Simulation summary

formula, space group, case, method, cubic forces at classical thermal displacements percent of harmonic, four phonon percent of heat carrying phonons scattering, tunnelling percent of conductivity
clinoenstatite (MgSiO₃), "P2₁/c, No. 14", at 600 K, r²SCAN, 19, 12, 24
NiMg₂O₄, "Imma, No. 74", at 300 K, r2SCAN+U, 14, 3, 1
La2Se3, P21/m, at 600 K, r2SCAN+rVV10, 26, 10, 15
RuZnMg₂O₆, "R3, No. 146", at 300 K, r²SCAN, 18, 22, 12
SnCaTeO₆, "P312, No. 149", at 300 K, r²SCAN, 13, 4, 1
Ga₂BaO₄, "Cmc2₁, No. 36", at 600 K, r²SCAN, 25, 16, 34